{"formula": "trigonal TaMn₂Sr₃O₉", "sg": "P3̄m1, trigonal", "xc": "r2SCAN+U", "remark": "has imaginary modes", "most negative phonon frequency [cm-1]": -258, "highest phonon frequency ω_max [cm-1]": 881}
{"formula": "Cs2SiTeS2", "sg": "C2/m", "xc": "r2SCAN+rVV10", "remark": "has imaginary modes", "most negative phonon frequency [cm-1]": -12, "highest phonon frequency ω_max [cm-1]": 583, "frequency of the uppermost LO branch as q → 0 [cm-1]": 581}
{"formula": "niahite (NH₄MnPO₄·H₂O)", "xc": "r2SCAN+U+rVV10", "remark": "has imaginary modes", "most negative phonon frequency [cm-1]": -93, "highest phonon frequency ω_max [cm-1]": 3595, "frequency of the uppermost LO branch as q → 0 [cm-1]": 3595}
{"formula": "tetragonal K₂CeP₂O₈", "sg": "I4₁/amd, tetragonal", "xc": "r2SCAN", "remark": "has imaginary modes", "most negative phonon frequency [cm-1]": -50, "highest phonon frequency ω_max [cm-1]": 1142}
{"formula": "orthorhombic Au₂CaGeSe₄", "sg": "I222, orthorhombic", "xc": "r2SCAN+rVV10", "remark": "has imaginary modes", "most negative phonon frequency [cm-1]": -52, "highest phonon frequency ω_max [cm-1]": 288, "frequency of the uppermost LO branch as q → 0 [cm-1]": 280}
{"formula": "Ba2Cu2TeSF2", "sg": "P4mm", "xc": "r2SCAN", "remark": "has imaginary modes", "most negative phonon frequency [cm-1]": -32, "highest phonon frequency ω_max [cm-1]": 352, "frequency of the uppermost LO branch as q → 0 [cm-1]": 352}
{"formula": "orthorhombic Al₂NiO₄", "sg": "Imma, orthorhombic", "xc": "r2SCAN+U", "remark": "has imaginary modes", "most negative phonon frequency [cm-1]": -125, "highest phonon frequency ω_max [cm-1]": 818, "frequency of the uppermost LO branch as q → 0 [cm-1]": 810}
{"formula": "orthorhombic InOF", "sg": "Fddd, orthorhombic", "xc": "r2SCAN", "remark": "has imaginary modes", "most negative phonon frequency [cm-1]": -25, "highest phonon frequency ω_max [cm-1]": 618}
{"formula": "Cu3(PF6)F6", "sg": "Im-3m", "xc": "r2SCAN", "remark": "has imaginary modes", "most negative phonon frequency [cm-1]": -82}
{"formula": "monoclinic Na₂MnS₂O₈", "sg": "C2/c, monoclinic", "xc": "r2SCAN+U", "remark": "has imaginary modes", "most negative phonon frequency [cm-1]": -19, "highest phonon frequency ω_max [cm-1]": 1215, "frequency of the uppermost LO branch as q → 0 [cm-1]": 1215}
{"formula": "monoclinic NbInBaO₅", "sg": "C2/c, monoclinic", "xc": "r2SCAN", "remark": "has imaginary modes", "most negative phonon frequency [cm-1]": -131, "highest phonon frequency ω_max [cm-1]": 838}
{"formula": "huntite-type GdFe₃B₄O₁₂", "xc": "r2SCAN+U", "remark": "has imaginary modes", "most negative phonon frequency [cm-1]": -26, "highest phonon frequency ω_max [cm-1]": 1409, "frequency of the uppermost LO branch as q → 0 [cm-1]": 1398}
{"formula": "hexagonal OsNa₂O₄", "sg": "P6̄2m, hexagonal", "xc": "r2SCAN", "remark": "has imaginary modes", "most negative phonon frequency [cm-1]": -190, "highest phonon frequency ω_max [cm-1]": 854, "frequency of the uppermost LO branch as q → 0 [cm-1]": 854}
{"formula": "tetragonal PdK₂RbF₅", "sg": "P4/mbm, tetragonal", "xc": "r2SCAN", "remark": "has imaginary modes", "most negative phonon frequency [cm-1]": -17, "highest phonon frequency ω_max [cm-1]": 583, "frequency of the uppermost LO branch as q → 0 [cm-1]": 583}
{"formula": "tetragonal AmK₃F₈", "sg": "I4/mmm, tetragonal", "xc": "r2SCAN", "remark": "has imaginary modes", "most negative phonon frequency [cm-1]": -89, "highest phonon frequency ω_max [cm-1]": 490}
{"formula": "cubic MoTlCs₂F₆", "sg": "Fm3̄m, cubic", "xc": "r2SCAN+U", "remark": "has imaginary modes", "most negative phonon frequency [cm-1]": -44, "highest phonon frequency ω_max [cm-1]": 523}